Calculated properties

Q: What does DFT-r2SCAN give for CaCo2B2 (space group I4/mmm)?
A: The bare Drude plasma energy is 2.17 eV, the smallest principal value of unscreened ħω_p is 1.70 eV, the lowest-energy plasmon is 15.14 eV, the αs (opaque sample) is 53 %, the luminous transmittance T_lum for a 10 nm thin film is 44 % and the spectral width of the hyperbolic regime is 0.00 eV.

Task: estimate the DFT-r2SCAN result for Sn₄Y₅ (space group No. 193).
Answer: bare Drude plasma energy 1.92 eV, smallest principal value of unscreened ħω_p 1.49 eV, lowest-energy plasmon 13.67 eV, αs (opaque sample) 50 %, luminous transmittance T_lum for a 10 nm thin film 28 % and spectral width of the hyperbolic regime 0.00 eV

Task: estimate the DFT-r2SCAN result for Au₂Sn₂Sr (space group No. 139).
Answer: bare Drude plasma energy 5.71 eV, smallest principal value of unscreened ħω_p 5.52 eV, lowest-energy plasmon 11.74 eV, αs (opaque sample) 39 %, luminous transmittance T_lum for a 10 nm thin film 20 % and spectral width of the hyperbolic regime 0.00 eV

Task: estimate the DFT-r2SCAN result for MoTiVW (space group No. 216).
Answer: bare Drude plasma energy 4.59 eV, lowest-energy plasmon 10.57 eV, αs (opaque sample) 38 %, luminous transmittance T_lum for a 10 nm thin film 19 % and average imaginary part of the interband relative permittivity (800–2500 nm) 53

Q: What does DFT-r2SCAN give for InRu₄Zr₃ (space group No. 166)?
A: The bare Drude plasma energy is 3.98 eV, the smallest principal value of unscreened ħω_p is 3.89 eV, the lowest-energy plasmon is 13.39 eV, the αs (opaque sample) is 47 %, the luminous transmittance T_lum for a 10 nm thin film is 18 % and the spectral width of the hyperbolic regime is 0.00 eV.

Q: What does DFT-r2SCAN give for MoNi₂Rh (space group No. 62)?
A: The bare Drude plasma energy is 3.25 eV, the smallest principal value of unscreened ħω_p is 2.59 eV, the lowest-energy plasmon is 9.87 eV, the αs (opaque sample) is 34 %, the luminous transmittance T_lum for a 10 nm thin film is 7 % and the spectral width of the hyperbolic regime is 0.00 eV.

Task: estimate the DFT-r2SCAN result for TaRu3 (space group Pm-3m).
Answer: bare Drude plasma energy 7.96 eV, lowest-energy plasmon 10.48 eV, LSPR quality factor −ε′/ε″ (λ = 633 nm) 0.28, αs (opaque sample) 30 %, luminous transmittance T_lum for a 10 nm thin film 21 % and average imaginary part of the interband relative permittivity (800–2500 nm) 48

Task: estimate the DFT-r2SCAN result for BaIn₆La₅ (space group No. 10).
Answer: bare Drude plasma energy 2.53 eV, smallest principal value of unscreened ħω_p 2.19 eV, lowest-energy plasmon 11.24 eV, LSPR quality factor −ε′/ε″ (λ = 633 nm) 0.16, αs (opaque sample) 41 % and luminous transmittance T_lum for a 10 nm thin film 23 %

Q: What does DFT-r2SCAN give for Au₁₁Sr₃ (space group No. 71)?
A: The bare Drude plasma energy is 4.06 eV, the smallest principal value of unscreened ħω_p is 3.52 eV, the LSPR quality factor −ε′/ε″ (λ = 633 nm) is 1.0, the αs (opaque sample) is 36 %, the luminous transmittance T_lum for a 10 nm thin film is 43 % and the spectral width of the hyperbolic regime is 0.00 eV.

Q: What does DFT-r2SCAN give for MgPd5Si (space group P4/mmm)?
A: The bare Drude plasma energy is 5.22 eV, the smallest principal value of unscreened ħω_p is 4.88 eV, the LSPR quality factor −ε′/ε″ (λ = 633 nm) is 0.19, the αs (opaque sample) is 39 %, the luminous transmittance T_lum for a 10 nm thin film is 23 % and the spectral width of the hyperbolic regime is 0.00 eV.

Task: estimate the r2SCAN+rVV10 result for As₃La₆P₂S (space group No. 12).
Answer: bare Drude plasma energy 2.89 eV, smallest principal value of unscreened ħω_p 2.82 eV, lowest-energy plasmon 0.87 eV, extent of the optically clear region above the plasmon energy 0.36 eV, αs (opaque sample) 67 % and luminous transmittance T_lum for a 10 nm thin film 49 %

Task: estimate the DFT-r2SCAN result for B₄Nb₃Zr (space group No. 25).
Answer: bare Drude plasma energy 3.70 eV, smallest principal value of unscreened ħω_p 2.81 eV, lowest-energy plasmon 21.27 eV, αs (opaque sample) 46 %, luminous transmittance T_lum for a 10 nm thin film 26 % and spectral width of the hyperbolic regime 0.00 eV

Q: What does DFT-r2SCAN give for AuMg₃Pd₂Sc₃ (space group No. 189)?
A: The bare Drude plasma energy is 3.51 eV, the smallest principal value of unscreened ħω_p is 2.67 eV, the lowest-energy plasmon is 10.55 eV, the LSPR quality factor −ε′/ε″ (λ = 633 nm) is 0.80, the αs (opaque sample) is 35 % and the luminous transmittance T_lum for a 10 nm thin film is 35 %.

Q: What does r2SCAN+rVV10 give for Bi₃Se₄ (space group No. 166)?
A: The bare Drude plasma energy is 3.11 eV, the smallest principal value of unscreened ħω_p is 1.83 eV, the lowest-energy plasmon is 7.40 eV, the αs (opaque sample) is 50 %, the luminous transmittance T_lum for a 10 nm thin film is 16 % and the spectral width of the hyperbolic regime is 0.04 eV.

Task: estimate the DFT-r2SCAN result for CsNa2Ge17 (space group Fd-3m).
Answer: bare Drude plasma energy 2.47 eV, lowest-energy plasmon 1.36 eV, extent of the optically clear region above the plasmon energy 0.00 eV, αs (opaque sample) 56 %, luminous transmittance T_lum for a 10 nm thin film 37 % and average imaginary part of the interband relative permittivity (800–2500 nm) 13

Task: estimate the DFT-r2SCAN result for Pd₂Y₃Zn₉ (space group No. 71).
Answer: bare Drude plasma energy 3.62 eV, smallest principal value of unscreened ħω_p 2.86 eV, lowest-energy plasmon 13.27 eV, LSPR quality factor −ε′/ε″ (λ = 633 nm) 0.80, αs (opaque sample) 33 % and luminous transmittance T_lum for a 10 nm thin film 32 %

Task: estimate the DFT-r2SCAN result for CCo₂GeLa₂Sn (space group No. 8).
Answer: bare Drude plasma energy 3.09 eV, smallest principal value of unscreened ħω_p 2.67 eV, lowest-energy plasmon 13.94 eV, αs (opaque sample) 50 %, luminous transmittance T_lum for a 10 nm thin film 30 % and spectral width of the hyperbolic regime 0.00 eV

Task: estimate the DFT-r2SCAN result for Ga₂In₃Sn₂ (space group No. 12).
Answer: bare Drude plasma energy 7.25 eV, smallest principal value of unscreened ħω_p 6.57 eV, lowest-energy plasmon 12.25 eV, LSPR quality factor −ε′/ε″ (λ = 633 nm) 1.3, αs (opaque sample) 17 % and luminous transmittance T_lum for a 10 nm thin film 11 %

Q: What does DFT-r2SCAN give for Ga₆Sm (space group No. 125)?
A: The bare Drude plasma energy is 4.35 eV, the smallest principal value of unscreened ħω_p is 2.58 eV, the lowest-energy plasmon is 14.06 eV, the LSPR quality factor −ε′/ε″ (λ = 633 nm) is 0.00, the αs (opaque sample) is 36 % and the luminous transmittance T_lum for a 10 nm thin film is 12 %.

Q: What does DFT-r2SCAN give for Ca2IrZn (space group Amm2)?
A: The bare Drude plasma energy is 3.70 eV, the smallest principal value of unscreened ħω_p is 2.80 eV, the lowest-energy plasmon is 6.51 eV, the LSPR quality factor −ε′/ε″ (λ = 633 nm) is 0.38, the αs (opaque sample) is 46 % and the luminous transmittance T_lum for a 10 nm thin film is 33 %.

Q: What does DFT-r2SCAN give for Ir₆La₁₂Sn (space group No. 204)?
A: The bare Drude plasma energy is 1.55 eV, the lowest-energy plasmon is 11.30 eV, the LSPR quality factor −ε′/ε″ (λ = 633 nm) is 0.14, the αs (opaque sample) is 43 %, the luminous transmittance T_lum for a 10 nm thin film is 27 % and the average imaginary part of the interband relative permittivity (800–2500 nm) is 42.

Q: What does DFT-r2SCAN give for Cu₂PtSc₂ (space group No. 71)?
A: The bare Drude plasma energy is 4.33 eV, the smallest principal value of unscreened ħω_p is 3.76 eV, the lowest-energy plasmon is 12.41 eV, the LSPR quality factor −ε′/ε″ (λ = 633 nm) is 0.23, the αs (opaque sample) is 43 % and the luminous transmittance T_lum for a 10 nm thin film is 32 %.

Task: estimate the DFT-r2SCAN result for Li₂MgS₄Sb (space group No. 74).
Answer: bare Drude plasma energy 2.43 eV, smallest principal value of unscreened ħω_p 2.31 eV, lowest-energy plasmon 0.91 eV, extent of the optically clear region above the plasmon energy 0.57 eV, αs (opaque sample) 75 % and luminous transmittance T_lum for a 10 nm thin film 73 %

Task: estimate the r2SCAN+rVV10 result for Ag₃AuBa₂Sb₄ (space group No. 115).
Answer: bare Drude plasma energy 4.23 eV, smallest principal value of unscreened ħω_p 2.15 eV, lowest-energy plasmon 11.36 eV, αs (opaque sample) 49 %, luminous transmittance T_lum for a 10 nm thin film 30 % and spectral width of the hyperbolic regime 0.26 eV